cubic Fe1 Mn1 Nb1 Sc1 in F-43m, No. 216; PBEsol+DMFT; electronic specific heat coefficient Cel/T 20.540 mJ/(mol K²)
Lu2Mo3O12 in C2/c; r²SCAN; vibrational entropy at 50 K 29 J/(mol K); vibrational entropy at 100 K 97 J/(mol K); vibrational entropy at 200 K 235 J/(mol K); vibrational entropy at 298 K 348 J/(mol K); vibrational entropy at 600 K 595 J/(mol K); vibrational entropy at 1000 K 799 J/(mol K)
orthorhombic In2 Mg5 Sn1 in Immm, No. 71; r²SCAN; energy above the convex hull 59 meV/atom; energy of cohesion 2.20 eV/atom; total DOS at the Fermi energy 0.36 per eV per atom; Sommerfeld parameter γ from the bare DOS at EF 6.72 mJ/(mol K²); D_calc 4.33 g/cm³; spin-orbit-corrected formation energy per atom -0.122 eV/atom
melt-quenched amorphous (In2O3)0.6(ZnO)0.304(SnO2)0.096; r2SCAN+rVV10 (remark: a learned potential made the glass); vibrational contribution to the entropy at 300 K 2.71 k_B per atom; zero-point energy 59.7 meV/atom
tetragonal Cu1 Ru1 Ti4 in P4/mmm, No. 123; r²SCAN; energy above the convex hull 29 meV/atom; energy of cohesion 5.14 eV/atom; total DOS at the Fermi energy 0.63 per eV per atom; Sommerfeld parameter γ from the bare DOS at EF 8.88 mJ/(mol K²); D_calc 6.46 g/cm³
rhombohedral Cu1 In2 O6 Sb1 in R3, No. 146; r²SCAN; energy above the convex hull 92 meV/atom; energy of cohesion 4.31 eV/atom; total DOS at the Fermi energy 0.13 per eV per atom; Sommerfeld parameter γ from the bare DOS at EF 3.1 mJ/(mol K²); D_calc 6.77 g/cm³; spin-orbit-corrected formation energy per atom -1.476 eV/atom
La2Pd4Al3Si in P-4m2; r²SCAN; energy above the convex hull 39 meV/atom; energy of cohesion 4.86 eV/atom; total DOS at the Fermi energy 0.64 per eV per atom; Sommerfeld parameter γ from the bare DOS at EF 15.0 mJ/(mol K²); D_calc 6.96 g/cm³
tetragonal La2 Ni3 Pd1 Sn4 in P-4m2, No. 115; r²SCAN; energy above the convex hull 12 meV/atom; energy of cohesion 4.54 eV/atom; total DOS at the Fermi energy 0.60 per eV per atom; Sommerfeld parameter γ from the bare DOS at EF 14.1 mJ/(mol K²); D_calc 8.23 g/cm³; spin-orbit-corrected formation energy per atom -0.644 eV/atom
NiIr4ZnGa2 in P4/mmm; r²SCAN; energy above the convex hull 19 meV/atom; energy of cohesion 5.35 eV/atom; total DOS at the Fermi energy 0.38 per eV per atom; Sommerfeld parameter γ from the bare DOS at EF 7.12 mJ/(mol K²); D_calc 15.98 g/cm³; spin-orbit-corrected formation energy per atom -0.289 eV/atom
Ba3YTe4 in P2/c; r2SCAN+rVV10; energy above the convex hull 47 meV/atom; energy of cohesion 4.56 eV/atom; total DOS at the Fermi energy 0.34 per eV per atom; Sommerfeld parameter γ from the bare DOS at EF 6.40 mJ/(mol K²); D_calc 5.42 g/cm³; spin-orbit-corrected formation energy per atom -1.926 eV/atom
amorphous Si62Ba38 oxide; r2SCAN+rVV10 (remark: a learned potential made the glass); vibrational contribution to the entropy at 300 K 2.39 k_B per atom; zero-point energy 84.9 meV/atom
orthorhombic Cu1 K1 Nd2 S4 in Cmcm, No. 63; r²SCAN; CV,m at 50 K 63.2 J/(mol K); CV,m at 100 K 126.4 J/(mol K); CV,m at 200 K 173.6 J/(mol K); CV,m at 298 K 187.2 J/(mol K); CV,m at 600 K 196.0 J/(mol K); CV,m at 1000 K 198.4 J/(mol K)
NbW3S3Se5 in P3m1; PBEsol+DMFT; electronic specific heat coefficient Cel/T 8.09 mJ/(mol K²)
chalcopyrite AgGaS2 in I-42d, No. 122; PET-OMAD-S (machine-learned potential); coefficient of linear expansion at 300 K averaged over the three principal axes 6.123 ×10⁻⁶ K⁻¹; Gruneisen gamma at 300 K 0.695; heat capacity at 300 K under constant pressure 91.40 J/(mol K); absolute entropy at 298.15 K 137.32 J/(mol K); vs experiment: linear thermal expansion coefficient 3.33 10⁻⁶/K (chalcopyrite, 301 K, average over axes, X-ray powder diffraction), heat capacity 97.6 J/(mol K) (292 K), standard entropy 145.1 J/(mol K) (298 K, EMF)
orthorhombic Bi4 Mg1 Ni2 in Cmcm, No. 63; r2SCAN+rVV10; energy above the convex hull 0.0 meV/atom; energy of cohesion 3.23 eV/atom; total DOS at the Fermi energy 0.41 per eV per atom; Sommerfeld parameter γ from the bare DOS at EF 6.79 mJ/(mol K²); D_calc 9.69 g/cm³; spin-orbit-corrected formation energy per atom -0.077 eV/atom
trigonal Ho3 N2 in P-3m1, No. 164, element: Ho; a learned potential, harmonic, at constant volume, without any electrons' part, on a structure that the potential relaxed and DFT didn't; constant-volume heat capacity CV at 298 K (MLIP, harmonic approximation) 109.0 J/(mol K)
ZrNbGa4 in F-43m; PBEsol+DMFT; electronic specific heat coefficient Cel/T 3.882 mJ/(mol K²)
MgIrZn2 in Fm-3m; r²SCAN; energy above the convex hull 60 meV/atom; energy of cohesion 3.25 eV/atom; total DOS at the Fermi energy 0.36 per eV per atom; Sommerfeld parameter γ from the bare DOS at EF 3.36 mJ/(mol K²); D_calc 10 g/cm³; spin-orbit-corrected formation energy per atom -0.294 eV/atom
amorphous Si71B24P5 oxide; r2SCAN+rVV10 (remark: a learned potential made the glass; the cells have voids); vibrational contribution to the entropy at 300 K 1.67 k_B per atom; zero-point energy 111 meV/atom
orthorhombic Ga2 Mo1 Ti3 in Cmmm, No. 65; r²SCAN; energy above the convex hull 0.0 meV/atom; energy of cohesion 4.71 eV/atom; total DOS at the Fermi energy 0.29 per eV per atom; Sommerfeld parameter γ from the bare DOS at EF 4.14 mJ/(mol K²); D_calc 6.73 g/cm³
monoclinic Ag2 N1 Y6 in P21/c, No. 14; r²SCAN; energy above the convex hull 23 meV/atom; energy of cohesion 4.48 eV/atom; total DOS at the Fermi energy 0.70 per eV per atom; Sommerfeld parameter γ from the bare DOS at EF 14.85 mJ/(mol K²); D_calc 5.63 g/cm³
Zr3NiIr2ZnAl2 in Amm2; r²SCAN; energy above the convex hull 18 meV/atom; energy of cohesion 5.78 eV/atom; total DOS at the Fermi energy 0.52 per eV per atom; Sommerfeld parameter γ from the bare DOS at EF 11.07 mJ/(mol K²); D_calc 9.24 g/cm³; spin-orbit-corrected formation energy per atom -0.823 eV/atom
cubic Mn1 Te1 in F-43m, No. 216; r2SCAN+rVV10; vibrational entropy at 50 K 17.6 J/(mol K); vibrational entropy at 100 K 38.0 J/(mol K); vibrational entropy at 200 K 67.0 J/(mol K); vibrational entropy at 298 K 85.8 J/(mol K); vibrational entropy at 600 K 119.8 J/(mol K); vibrational entropy at 1000 K 145.2 J/(mol K); vs experiment: Mn1 Te1 (P63/mmc): standard entropy 22.4 cal/(mol K) (polycrystal, 298.1 K, heat capacity extrapolated below 54 K, low-temperature calorimetry)
SrVF6 in P-1; r2SCAN+U; vibrational entropy at 50 K 22.4 J/(mol K); vibrational entropy at 100 K 67.2 J/(mol K); vibrational entropy at 200 K 148.0 J/(mol K); vibrational entropy at 298 K 209.6 J/(mol K); vibrational entropy at 600 K 335.2 J/(mol K); vibrational entropy at 1000 K 434.4 J/(mol K)